First-principles data

Calculations on triclinic Fe2Si8As3P5 (P1, no. 1) (ordered P1 structure with 58% unlike-atom pairs) with DFT-LDA yield a calculated band gap of 0.89 eV.
With r2SCAN+U, we obtain for triclinic YMnW2O8 (P1, no. 1) a DOS effective mass m_d* of the conduction band of 7.7 m_0, an effective DOS N_c (T = 300 K) of 5.3e+20 per cm³, an energy separation to the next conduction band of the same spin of 0.01 eV, an effective hole mass for density of states calculations of 25 m_0, a valence band effective density of states N_v at 300 K of 3.1e+21 per cm³ and an energy offset ΔE to the next same-spin valence band of 1.19 eV.
Calculations on hexagonal lead sulfide (PbS) (P63/mmc, no. 194) with r2SCAN+rVV10 shifted to the HSE06 gap yield an ordinary index n_o at 589 nm (E ⊥ c) of 4.23 and a n (E ∥ c, λ = 589 nm) of 4.47. When PbS (Fm-3m) is measured, the refractive index is 4.17 (long-wavelength limit, n infinity) and the refractive index is 3.88 (at 413.3 nm).
With r2SCAN meta-GGA, we obtain for orthorhombic RbSc2Cl7 (Cmmm, no. 65) (biaxially strained by -1.5% in the (001) plane) a longest center-to-vertex distance in the Rb coordination polyhedron of 3.438 Å and a strain perpendicular to the (001) plane of 0.477 %.
Calculations on hexagonal Ni6PtSb (P-6m2, no. 187) with r2SCAN + spin-orbit coupling yield an orbital moment of Pt for c-axis magnetisation of 0.101 μ_B and an orbital magnetic moment of platinum with spins along the a axis of 0.108 μ_B.
Calculations on tetragonal ZrTi2AuN (P4/mmm, no. 123) with r2SCAN meta-GGA yield a V_zz(Zr) of -9.09 ×10²¹ V/m², a Zr quadrupolar asymmetry parameter η_Q of 0.00, an unsigned quadrupole coupling constant (QCC) of Zr of 38.7 MHz, a highest-frequency Zr NQR line of 11.6 MHz, a V_zz(Ti) of -7.80 ×10²¹ V/m² and a Ti quadrupolar asymmetry parameter η_Q of 0.13.
With r2SCAN meta-GGA, we obtain for inverse Heusler Mn2CoSi (F-43m, no. 216) a shear modulus of elasticity of 117 GPa, a modulus of elasticity of 284 GPa, a Poisson's ratio of 0.22, a mass per unit volume of 7.30 g/cc, a bulk modulus of 168 GPa and a universal anisotropy index A^U of 0.19.
With r2SCAN meta-GGA, we obtain for monoclinic Mg2Ni10AsP3 (C2, no. 5) an average distance d_avg from P to the 7 nearest atoms of 2.243 Å and an average distance d_avg from As to the 7 nearest atoms of 2.328 Å.